Simulation summary

[PET-OMat] LaRuGeSi in Cmcm, orthorhombic: thermal pressure coefficient at room temperature from a machine-learning potential = 2.97 MPa/K
[PET-OMat] MgNi3N in Pm-3m: thermal pressure coefficient at room temperature from a machine-learning potential = 4.78 MPa/K